DFT results

According to r2SCAN, Ga₅InP₃As₃ (P3m1, trigonal) (under 4.5 GPa pressure) has a calculated direct gap Eg,dir of 1.341 eV.
According to PBEsol+DMFT at 600 K with a fixed double counting, paramagnetic, Mn₁₆Nb₆Si₇ (Fm3̄m, cubic) (double counting: fixed, kelvin: 600) has a DMFT-calculated electronic gap of the paramagnet of 0.0 eV, a m*/m_band (DMFT) of 2.8, a coefficient of the T-linear electronic heat capacity per formula unit in DMFT of 243.4 mJ/(mol K²), a largest dynamically screened local magnetic moment along a single axis in the paramagnetic phase (DMFT) of 1.6 μ_B and a largest equal-time local moment ⟨m_z²⟩^(1/2) from dynamical mean-field theory (DMFT) of 2.51 μ_B.
According to r2SCAN, Al₂ThC₂ (P6₃/mmc, hexagonal) has a spectral width of the transparent region above the lowest plasmon frequency of 0.13 eV, a hyperbolic bandwidth of 0.00 eV, a CIELAB chroma of 12, a lightness in CIE L*a*b* colour space of 69, an a* (CIE 1976 L*a*b*) of 9 and a b* of 8.
According to the Bethe-Salpeter equation (on r2SCAN's bands, from G0W0's gap), VSbO4 (C2/c) (gap: G0W0) has a calculated excitation energy of the lowest bright exciton (using the G0W0 quasiparticle gap) of 2.87 eV.
According to PW91, AuCu3-type In₃Y (under 6 GPa pressure) has a mean density of states in a window of roughly ±0.2 eV centred on EF of 0.439 states/eV per atom.
At the r2SCAN level, CuLaBaTlO₅ (P4/nmm, tetragonal) shows a crystal density of 7.85 g/cm^3, a formation energy with respect to competing phases of 27 meV/atom and a cohesive energy of 4.98 eV per atom.
At the r2SCAN+rVV10 level, CuHfSiAs (P4/nmm, tetragonal) shows a spin polarization P of the electric current (P < 0 for minority spin) of 0.0 %, a root mean square Fermi velocity of 7.33 10⁵ m/s, a smallest principal plasma frequency of 2.01 eV, a ρλ figure of merit of 29.6 10⁻¹⁶ Ω m², a resistivity–mean free path product along the most favorable axis of 23.0 10⁻¹⁶ Ω m² and a resistivity–mean free path product along the least favorable axis of 69.6 10⁻¹⁶ Ω m².
At the non-SCC DFTB+LJ (tight binding) level, BN (P6̄m2, hexagonal) (-4.5% equibiaxial strain in (0001), other strain components zero) (remark: doubtful) shows a me* of 0.66 m_e.
At the r2SCAN+rVV10 level, Pb3ScF9 (R-3) shows a heat of formation of -3.09 eV per atom.
According to HSE06, Cs₂Te₄O₉ (R3m, rhombohedral) has a calculated minimum direct energy gap of 2.21 eV.
According to r2SCAN, Th3C (P-3m1) has a bulk modulus of 56 GPa.
At the PBEsol level, LuAlN2 (P4/mmm) shows an isotropic shear modulus μ (Hill approximation) of 165.5 GPa, a polycrystalline Young's modulus (Hill) of 393.1 GPa, a second-order elastic constant C11 of 436.8 GPa, a second-order elastic constant C12 of 81.11 GPa and a second-order elastic constant C13 of 107.6 GPa.